Calculated properties

formula, space group, observed, functional, result
Ti5Ge3, P63/mcm, -, r²SCAN, vib. entropy (50 K) 9.6 J/(mol K); vib. entropy (100 K) 52.0 J/(mol K); vib. entropy (200 K) 144.0 J/(mol K); vib. entropy (298 K) 212.8 J/(mol K); vib. entropy (600 K) 344.8 J/(mol K); vib. entropy (1000 K) 445.6 J/(mol K)
Cu(PF6)F, No. 74, -, r²SCAN, molar heat capacity at constant volume at 50 K 40.5 J/(mol K); molar heat capacity at constant volume at 100 K 74.7 J/(mol K); molar heat capacity at constant volume at 200 K 128.7 J/(mol K); molar heat capacity at constant volume at 298 K 163.8 J/(mol K); molar heat capacity at constant volume at 600 K 204.3 J/(mol K); molar heat capacity at constant volume at 1000 K 216.9 J/(mol K)
LaCoSb, Cmcm, -, r²SCAN, energy above hull (E_hull) 362 meV/atom; E_coh 4.40 eV per atom; electronic DOS g(EF) 0.71 per eV per atom; Sommerfeld parameter γ from the bare DOS at EF 5.01 mJ/(mol K²); ρ_calc 7.20 g cm⁻³; formation energy with SOC -0.662 eV per atom
barium strontium silicide (BaSrSi4), No. 62, -, r²SCAN, vib. entropy (50 K) 29.4 J/(mol K); vib. entropy (100 K) 79.2 J/(mol K); vib. entropy (200 K) 154.2 J/(mol K); vib. entropy (298 K) 205.8 J/(mol K); vib. entropy (600 K) 304.8 J/(mol K); vib. entropy (1000 K) 380.4 J/(mol K)
strontium nickel carbide (SrNiC2), No. 38, -, r²SCAN, molar heat capacity at constant volume at 50 K 13.6 J/(mol K); molar heat capacity at constant volume at 100 K 36.8 J/(mol K); molar heat capacity at constant volume at 200 K 63.6 J/(mol K); molar heat capacity at constant volume at 298 K 76.4 J/(mol K); molar heat capacity at constant volume at 600 K 90.0 J/(mol K); molar heat capacity at constant volume at 1000 K 95.6 J/(mol K)
vanadium germanide (V5Ge3), No. 140, -, r²SCAN, energy above hull (E_hull) 0.0 meV/atom; E_coh 4.80 eV per atom; electronic DOS g(EF) 0.34 per eV per atom; Sommerfeld parameter γ from the bare DOS at EF 6.40 mJ/(mol K²); ρ_calc 7.09 g cm⁻³
Zr-Au-Al compound ZrAu3Al2, No. 194, -, r²SCAN, energy above hull (E_hull) 49 meV/atom; E_coh 4.37 eV per atom; electronic DOS g(EF) 0.44 per eV per atom; Sommerfeld parameter γ from the bare DOS at EF 6.18 mJ/(mol K²); ρ_calc 11.61 g cm⁻³; formation energy with SOC -0.549 eV per atom
Mo-Al compound MoAl, No. 65, -, r²SCAN, min. optical phonon freq. at Γ (imag. as negative) 99.54 cm-1; directionally averaged linear coefficient of thermal expansion (CTE) at 300 K 7.550 ppm/K; Gruneisen gamma at 300 K 1.742; Cp at 300 K 45.72 J/(mol K); entropy (298.15 K) 51.20 J/(mol K)
silver nickel neptunium oxide (AgNiNpO6), No. 163, -, r²SCAN+U, energy above hull (E_hull) 168 meV/atom; electronic DOS g(EF) 0.25 per eV per atom; Sommerfeld parameter γ from the bare DOS at EF 5.31 mJ/(mol K²); ρ_calc 7.56 g cm⁻³; N(EF) including spin-orbit coupling 0.31 per eV per atom
InAl3N3P, Pm, -, PBEsol, min. optical phonon freq. at Γ (imag. as negative) 114.7 cm-1; directionally averaged linear coefficient of thermal expansion (CTE) at 300 K 4.016 ppm/K; Gruneisen gamma at 300 K 0.778; Cp at 300 K 144.88 J/(mol K); entropy (298.15 K) 129.36 J/(mol K)
lithium tantalum oxide (LiTa4O8), No. 8, -, r²SCAN, energy above hull (E_hull) 0.0 meV/atom; E_coh 7.15 eV per atom; electronic DOS g(EF) 0.13 per eV per atom; Sommerfeld parameter γ from the bare DOS at EF 4.0 mJ/(mol K²); ρ_calc 9.18 g cm⁻³; formation energy with SOC -2.832 eV per atom
NaCl-type YAs, -, -, r²SCAN, molar heat capacity at constant volume at 50 K 14.0 J/(mol K); molar heat capacity at constant volume at 100 K 33.8 J/(mol K); molar heat capacity at constant volume at 200 K 45.0 J/(mol K); molar heat capacity at constant volume at 298 K 47.6 J/(mol K); molar heat capacity at constant volume at 600 K 49.2 J/(mol K); molar heat capacity at constant volume at 1000 K 49.6 J/(mol K)
Y-Au-Ga compound YAu3Ga2, No. 12, -, r²SCAN, energy above hull (E_hull) 7 meV/atom; E_coh 3.92 eV per atom; electronic DOS g(EF) 0.29 per eV per atom; Sommerfeld parameter γ from the bare DOS at EF 4.14 mJ/(mol K²); ρ_calc 11.99 g cm⁻³; formation energy with SOC -0.596 eV per atom
Sr3Pd2Zn4, C2/m, -, r²SCAN, energy above hull (E_hull) 16 meV/atom; E_coh 2.61 eV per atom; electronic DOS g(EF) 0.49 per eV per atom; Sommerfeld parameter γ from the bare DOS at EF 10.44 mJ/(mol K²); ρ_calc 5.58 g cm⁻³
europium carbide (EuC10), No. 204, -, r²SCAN, energy above hull (E_hull) 255 meV/atom; E_coh 6.93 eV per atom; electronic DOS g(EF) 0.05 per eV per atom; Sommerfeld parameter γ from the bare DOS at EF 1.3 mJ/(mol K²); ρ_calc 4.16 g cm⁻³
CoSn2, I4/mcm, -, r²SCAN, molar heat capacity at constant volume at 50 K 28.2 J/(mol K); molar heat capacity at constant volume at 100 K 55.5 J/(mol K); molar heat capacity at constant volume at 200 K 69.0 J/(mol K); molar heat capacity at constant volume at 298 K 72.3 J/(mol K); molar heat capacity at constant volume at 600 K 74.1 J/(mol K); molar heat capacity at constant volume at 1000 K 74.7 J/(mol K)
Mo2AsN, No. 25, -, PBEsol+DMFT, Sommerfeld coefficient γ 6.972 mJ/(mol K²)
Mg-Pt-Au compound Mg4Pt2Au3, No. 12, -, r²SCAN, energy above hull (E_hull) 47 meV/atom; E_coh 3.82 eV per atom; electronic DOS g(EF) 0.24 per eV per atom; Sommerfeld parameter γ from the bare DOS at EF 5.04 mJ/(mol K²); ρ_calc 12.02 g cm⁻³; formation energy with SOC -0.643 eV per atom
zirconium titanium nickel phosphide (Zr2TiNi4P4), No. 6, -, r²SCAN, energy above hull (E_hull) 94 meV/atom; E_coh 5.42 eV per atom; electronic DOS g(EF) 0.21 per eV per atom; Sommerfeld parameter γ from the bare DOS at EF 5.3 mJ/(mol K²); ρ_calc 6.28 g cm⁻³
double perovskite Tb2NiMnO6, -, -, r²SCAN+U, vib. entropy (50 K) 12 J/(mol K); vib. entropy (100 K) 45 J/(mol K); vib. entropy (200 K) 122 J/(mol K); vib. entropy (298 K) 191 J/(mol K); vib. entropy (600 K) 342 J/(mol K); vib. entropy (1000 K) 464 J/(mol K)
kappa-Al2O3, -, "Al2O3 (alpha, R-3c): standard entropy 50.92 J/(mol K) (298.15 K)", r²SCAN, vib. entropy (50 K) 1.0 J/(mol K); vib. entropy (100 K) 6.5 J/(mol K); vib. entropy (200 K) 30.0 J/(mol K); vib. entropy (298 K) 56.5 J/(mol K); vib. entropy (600 K) 124.0 J/(mol K); vib. entropy (1000 K) 182.5 J/(mol K)
Mg-Zr-Rh-Zn compound MgZrRhZn, No. 216, -, PBEsol+DMFT, Sommerfeld coefficient γ 6.640 mJ/(mol K²)
barium rhodium rhenium oxide (Ba4RhRe2O12), No. 160, -, r²SCAN, energy above hull (E_hull) 0.0 meV/atom; E_coh 5.68 eV per atom; electronic DOS g(EF) 0.26 per eV per atom; Sommerfeld parameter γ from the bare DOS at EF 11.4 mJ/(mol K²); ρ_calc 7.42 g cm⁻³; formation energy with SOC -2.373 eV per atom
BiAsO4, I41/a, BiAsO4 (phase not stated): heat capacity 121.12 J/(mol K) (298.15 K), "r²SCAN, harmonic, at constant volume", "Cv (r2SCAN, harmonic, T = 298 K) 113.4 J/(mol K)"
calcium gallium rhodium oxide (Ca2GaRhO5), No. 36, -, r²SCAN, molar heat capacity at constant volume at 50 K 18.9 J/(mol K); molar heat capacity at constant volume at 100 K 65.7 J/(mol K); molar heat capacity at constant volume at 200 K 138.6 J/(mol K); molar heat capacity at constant volume at 298 K 174.6 J/(mol K); molar heat capacity at constant volume at 600 K 209.7 J/(mol K); molar heat capacity at constant volume at 1000 K 218.7 J/(mol K)
Y-Fe-In compound Y6Fe2In, No. 71, -, r²SCAN, energy above hull (E_hull) 42 meV/atom; E_coh 4.19 eV per atom; electronic DOS g(EF) 0.75 per eV per atom; Sommerfeld parameter γ from the bare DOS at EF 15.84 mJ/(mol K²); ρ_calc 5.29 g cm⁻³
manganese iron telluride (MnFe2Te3), No. 11, -, r²SCAN+rVV10, energy above hull (E_hull) 29 meV/atom; E_coh 3.70 eV per atom; electronic DOS g(EF) 0.45 per eV per atom; Sommerfeld parameter γ from the bare DOS at EF 6.42 mJ/(mol K²); ρ_calc 6.15 g cm⁻³; formation energy with SOC -0.222 eV per atom
Y6CAs2, P21/c, -, r²SCAN, energy above hull (E_hull) 24 meV/atom; E_coh 5.15 eV per atom; electronic DOS g(EF) 0.41 per eV per atom; Sommerfeld parameter γ from the bare DOS at EF 8.82 mJ/(mol K²); ρ_calc 5.15 g cm⁻³
hafnium tantalum vanadium carbide (Hf5TaVC3), No. 156, -, PBEsol+DMFT, Sommerfeld coefficient γ 38.04 mJ/(mol K²)
tetragonal Fe3B, No. 82, -, r²SCAN, vib. entropy (50 K) 3.2 J/(mol K); vib. entropy (100 K) 18.8 J/(mol K); vib. entropy (200 K) 56.4 J/(mol K); vib. entropy (298 K) 87.2 J/(mol K); vib. entropy (600 K) 150.8 J/(mol K); vib. entropy (1000 K) 200.4 J/(mol K)
Ca-Mg-Cu compound Ca2MgCu6, No. 164, -, r²SCAN, energy above hull (E_hull) 116 meV/atom; E_coh 3.25 eV per atom; electronic DOS g(EF) 0.47 per eV per atom; Sommerfeld parameter γ from the bare DOS at EF 10.08 mJ/(mol K²); ρ_calc 5.22 g cm⁻³
Sc-Ni-Zn compound ScNiZn, No. 63, -, r²SCAN, energy above hull (E_hull) 0.0 meV/atom; E_coh 3.86 eV per atom; electronic DOS g(EF) 0.57 per eV per atom; Sommerfeld parameter γ from the bare DOS at EF 4.05 mJ/(mol K²); ρ_calc 6.13 g cm⁻³